Simulation summary

DD-r2SCANH with spin-orbit coupling run on cotunnite-type PbBr2 (Pnma, no. 62) finished: excess of the least direct gap over the band gap by DD-r2SCANH = 0.11 eV
DD-r2SCANH with spin-orbit coupling run on RbCN (Pmmn, no. 59) finished: excess of the least direct gap over the band gap by DD-r2SCANH = 0.27 eV
DD-r2SCANH with spin-orbit coupling run on 3R-AgScO2 finished: excess of the least direct gap over the band gap by DD-r2SCANH = 0.67 eV
DD-r2SCANH with spin-orbit coupling run on InAsO4·H2O (P-1, no. 2) finished: excess of the least direct gap over the band gap by DD-r2SCANH = 0.09 eV
DD-r2SCANH with spin-orbit coupling run on NaCuHfSe3 (Cmcm, no. 63) finished: excess of the least direct gap over the band gap by DD-r2SCANH = 0.04 eV
DD-r2SCANH with spin-orbit coupling run on PtP2H2 (Pbca, no. 61) finished: excess of the least direct gap over the band gap by DD-r2SCANH = 0.00 eV
DD-r2SCANH with spin-orbit coupling run on HfB2O5 (I41/amd, no. 141) finished: excess of the least direct gap over the band gap by DD-r2SCANH = 0.00 eV
DD-r2SCANH with spin-orbit coupling run on ZnScON (P3m1) finished: excess of the least direct gap over the band gap by DD-r2SCANH = 0.00 eV
DD-r2SCANH with spin-orbit coupling run on tetragonal double perovskite Ba2YTaO6 finished: excess of the least direct gap over the band gap by DD-r2SCANH = 0.00 eV
DD-r2SCANH with spin-orbit coupling run on SrLa2O3(O2) (P63/mmc, no. 194) finished: excess of the least direct gap over the band gap by DD-r2SCANH = 0.13 eV
DD-r2SCANH with spin-orbit coupling run on Te6ICl2 (Cm, no. 8) finished: excess of the least direct gap over the band gap by DD-r2SCANH = 0.15 eV
DD-r2SCANH with spin-orbit coupling run on NaAcO2 (Pnma) finished: excess of the least direct gap over the band gap by DD-r2SCANH = 0.41 eV
DD-r2SCANH with spin-orbit coupling run on cotunnite-type SrH2 finished: excess of the least direct gap over the band gap by DD-r2SCANH = 0.81 eV
DD-r2SCANH with spin-orbit coupling run on Ga2SiAs2 (Imm2, no. 44) finished: excess of the least direct gap over the band gap by DD-r2SCANH = 0.03 eV
DD-r2SCANH with spin-orbit coupling run on Sr3TeS2 (P-3m1, no. 164) finished: excess of the least direct gap over the band gap by DD-r2SCANH = 0.93 eV
DD-r2SCANH with spin-orbit coupling run on Sr3Sc2O5Se (P4/mmm, no. 123) finished: excess of the least direct gap over the band gap by DD-r2SCANH = 0.00 eV